Calculations on AuSiY (space group P63/mmc) with PET-OMat-S (machine-learned potential) yield an E_f of -0.85 eV/atom.
With r2SCAN+rVV10, we obtain for C30H30Cl10N6Pu (space group P-1) an E_f of -0.29 eV/atom.
Calculations on As3Ba4Mg4O2P (space group Amm2) with HSE06 yield an E_f of -1.54 eV/atom.
Calculations on C14H12AgN3O5 (space group P-1) with r2SCAN+rVV10 yield an E_f of -0.17 eV/atom.
With r2SCAN, we obtain for RaMn2N2 (space group P-3m1) an E_f of -0.44 eV/atom.
With r2SCAN, we obtain for AsBiSc4Se2 (space group P2/m) an E_f of -1.50 eV/atom.
Calculations on samarium niobate (space group C2/c) with r2SCAN yield an E_f of -3.44 eV/atom.
Calculations on Pd5AgSe (space group P4/mmm) with optB88-vdW (remark: doubtful: it includes the strain energy of another functional's geometry) yield an E_f of -0.10 eV/atom.
Calculations on Co5Ti4W (space group P4/mmm) with r2SCAN yield an E_f of -0.29 eV/atom.
With r2SCAN, we obtain for HoO2TeY (space group P21/m) an E_f of -3.29 eV/atom.
Calculations on RbKCl2 (space group Fm-3m) with LDA yield an E_f of -2.11 eV/atom.
Calculations on CoGe4Pt3 (space group Pm) with r2SCAN yield an E_f of -0.39 eV/atom.
With r2SCAN+rVV10, we obtain for K3Po3SeTa (space group R3m) an E_f of -0.84 eV/atom.
With r2SCAN, we obtain for Ca3MoO6 (space group R-3c) an E_f of -2.89 eV/atom.
With r2SCAN, we obtain for Ni4ScSi4Zr2 (space group Immm) an E_f of -0.89 eV/atom.
With r2SCAN+rVV10, we obtain for K4P2S8Sr (space group Ibam) an E_f of -1.28 eV/atom.
With AM05, we obtain for MgNaP (space group P-6m2) an E_f of -0.36 eV/atom.
With r2SCAN, we obtain for As4Co2Pd2Ti3 (space group Pm) an E_f of -0.68 eV/atom.
Calculations on zircon-type neodymium vanadate with revPBE yield an E_f of -2.88 eV/atom.
Calculations on SrScO(BO3) (space group Pnma) with r2SCAN yield an E_f of -3.31 eV/atom.
With HSE06+D3(BJ), we obtain for NbTaTe4 (space group P3m1) (2/2 SL) (remark: doubtful: it includes the strain energy of another functional's geometry) an E_f of -0.46 eV/atom.
Calculations on Ag3MgY4 (space group Im-3m) with PBEsol yield an E_f of -0.26 eV/atom.
With PET-OMAD-S (machine-learned potential), we obtain for Al4NP2Sb (space group P1) an E_f of -0.40 eV/atom.
Calculations on HfSr2Zn (space group Pmma) with r2SCAN yield an E_f of -0.13 eV/atom.
Calculations on CsHf2OTe2 (space group P4/mmm) with r2SCAN+rVV10 yield an E_f of -1.64 eV/atom.
Calculations on NaVMoO6 (space group P1) with r2SCAN+rVV10 yield an E_f of -2.29 eV/atom.
Calculations on sodium triniobate (space group Ibam) with r2SCAN yield an E_f of -2.84 eV/atom.
Calculations on InZn2Zr (space group P4/mmm) with LAK yield an E_f of -0.32 eV/atom.
With r2SCAN, we obtain for BeGa2N4Si (space group Pmn21) an E_f of -1.00 eV/atom.
Calculations on Ni3Sc2Si (space group R-3m) with r2SCAN yield an E_f of -0.71 eV/atom.
Calculations on Nb2Ga5 (space group P4/mbm) with r2SCAN yield an E_f of -0.31 eV/atom.
With TPSS, we obtain for strontium hafnate (space group R-3c) an E_f of -3.46 eV/atom. Experiment gives SrHfO3 (Pnma) a formation enthalpy of -426.26 kcal/mol (298 K).